La2Fe2O3S2 (I4/mmm) by r2SCAN => vibrational entropy at 50 K 21.6 J/(mol K), vibrational entropy at 100 K 75.6 J/(mol K), vibrational entropy at 200 K 175.5 J/(mol K), vibrational entropy at 298 K 250.2 J/(mol K), vibrational entropy at 600 K 396.0 J/(mol K), vibrational entropy at 1000 K 508.5 J/(mol K)
Mn$_{2}$S$_{4}$Ti (Imma, No. 74) by r2SCAN => vibrational entropy at 50 K 17.5 J/(mol K), vibrational entropy at 100 K 61.6 J/(mol K), vibrational entropy at 200 K 145.6 J/(mol K), vibrational entropy at 298 K 206.5 J/(mol K), vibrational entropy at 600 K 322.7 J/(mol K), vibrational entropy at 1000 K 410.9 J/(mol K)